DFT results

r²SCAN gives half-Heusler YPtSb (calculated at 600 K) a frequency ω at which the normalized cumulative κ_L of 100 nm grains reaches 50% of 54 cm⁻¹ and a frequency ω at which the normalized cumulative κ_L of 100 nm grains reaches 90% of 136 cm⁻¹.

PET-OMat-S (machine-learned potential) predicts that Co₅Ir₂ [C2/m] has a formation energy of 0.04 eV atom⁻¹.

r²SCAN gives Sc₃Rh₂Ge₃ [Cmcm] a Sc 3d contribution to N(E_F) in states per eV per Sc atom of 0.53, a Rh 4d contribution to N(E_F) in states per eV per Rh atom of 0.53, a Ge 4s contribution to N(E_F) in states per eV per Ge atom of 0.013 and a Ge 4p contribution to N(E_F) in states per eV per Ge atom of 0.27.

r²SCAN gives Ag₂RuO₄ [Pnma] an AFM–PM transition temperature T_N of 68 K, a T_MF of 93 K, a Curie–Weiss θ of -83 K, a maximum magnon velocity of 17 km s⁻¹ and a lowest magnon propagation speed of 8.8 km s⁻¹.

r²SCAN predicts that CaRh₂Si [P6₃/mmc] has an unscreened plasma frequency of 3.48 eV, an rms band velocity at the Fermi level of 4.24 ×10⁵ m/s, an electrical resistivity times electron MFP of 19.0 ×10⁻¹⁶ Ω m², a minimum plasma frequency of 2.42 eV, a maximum plasma frequency of 4.96 eV and a resistivity × MFP along the best axis of 10.6 ×10⁻¹⁶ Ω m².

r²SCAN gives Rh₅Pt [Amm2] a magnetic moment of 0.30 μB/atom.

HSE predicts that a F_O center in rutile TiO₂ (remark: sensitive to the host's soft mode; shallow levels aren't counted) has a highest thermodynamically stable charge state of 1 e and a lowest stable q of 0 e.

r2SCAN+rVV10 shifted to the HSE06 gap gives CsYTe₂ [R3̄m] a calculated absorption threshold measured from the band-gap energy of 0.91 eV, a photon energy hν at the 10 per micron onset of direct absorption of 2.95 eV, an optical absorption coefficient for vertical transitions at a wavelength of 589 nm of 0.00 per μm and an ideal solar cell efficiency η (thickness L = 0.5 μm, direct absorption) of 4.1 %.

r2SCAN+rVV10 gives non-crystalline Al-Si-Y-O (cation ratio Al:Si:Y = 57:33:10) (remark: a learned potential made the glass) a mean Z*_Al of 2.76 e, a mean Z*_O of -1.79 e, a mean Z*_Si of 3.17 e and a mean Z*_Y of 3.57 e.

r²SCAN gives NdMo₂SbO₉ [C2/c] a G of 24.8 GPa, an elastic modulus (E) of 63.3 GPa, a transverse contraction ratio of 0.27, a theoretical density of 4.64 g/cc, an incompressibility K of 45.4 GPa and a universal anisotropy index A^U of 0.54.

r2SCAN with HSE06 band edges gives Sn on Sr's site in orthorhombic SrSnO3 [Pnma] (in the growth that favours it most) (remark: further charges may be stable) a defect formation energy of the +2 charge state for E_F at the valence band edge of -3.58 eV, a defect formation energy of the +1 charge state for E_F at the valence band edge of -0.90 eV and a defect formation energy of the 0 charge state for E_F at the valence band edge of 1.26 eV.

r2SCAN+U gives Ba₂MnTaO₆ [C2/c] an E above hull of 4 meV/atom, a theoretical density of 7.50 g/cc and an energy of formation including the spin-orbit interaction of -3.072 eV atom⁻¹.

r²SCAN gives Ag₅F₈ [C2/m] a B_0 of 33 GPa.

HSE predicts that In₁₈TiMo₂O₃₆ [P1] has a calculated band gap of 2.18 eV.

r²SCAN predicts that BaSrMgZn [P4mm] has a principal component of the electric field gradient at the zinc site of 0.02 ×10²¹ V/m².

r²SCAN gives amorphous cobalt-niobium-phosphorus (64 at.% Co, 14 at.% Nb and 22 at.% P) (remark: a learned potential made the glass) a density (d) of 8.101 g/cc and an energy of formation ΔE_f of -0.235 eV atom⁻¹.

HSE gives YAsO₃ [R3m] a calculated band gap of 5.58 eV.

r²SCAN gives Ba₂NbWN₅ [Cmc2₁] (calculated at 600 K) a force from third-order IFCs as % of that from second-order IFCs at classical thermal displacements of 21, a percentage contribution of four-phonon processes to the scattering of heat-carrying phonons of 12 and a coherence contribution to lattice thermal conductivity in percent of 17.

r2SCAN+U gives CoIrO₃ [P1̄] (remark: the magnetic order is undecided) a maximum local magnetic moment of 2.52 μB and a μ_0M_s of 0.00 T.

r2SCAN+rVV10 predicts that non-crystalline Hf-Zr-Al-O (cation ratio Hf:Zr:Al = 60:28:12) (remark: a learned potential made the glass) has a harmonic phonon specific heat at 500 K of 0.390 J g⁻¹ K⁻¹ and a harmonic phonon specific heat at 600 K of 0.404 J g⁻¹ K⁻¹.

r2SCAN+rVV10 predicts that NbP2Se6 [P1] has an effective hole mass in the layer plane of 3.0 m_e, a DOS effective mass m*_DOS (holes) of 4.6 m_e, an effective density of states in the valence band at 300 K of 2.5e+20 cm^-3, a ΔE to next VB (same spin) of 0.73 eV and an energy offset to the valence-band maximum of the other spin channel of 0.72 eV.

r²SCAN predicts that WPdPt [Cmcm] has a D(E) averaged from about 0.2 eV below to about 0.2 eV above E_F of 0.584 states/eV per atom.

r2SCAN+rVV10 predicts that La₈As₃TeSe₄ [R3̄m] has a G of 39.4 GPa, an elastic modulus (E) of 99.7 GPa, a transverse contraction ratio of 0.27, a theoretical density of 6.29 g/cc, an incompressibility K of 71.2 GPa and a universal anisotropy index A^U of 1.8.

r2SCAN+rVV10 predicts that Ca₃Bi₂Te₆ [R3̄m] has a nearest-neighbour bond length d(Bi–Te) of 3.06 Å and a nearest-neighbour bond length d(Ca–Te) of 3.16 Å.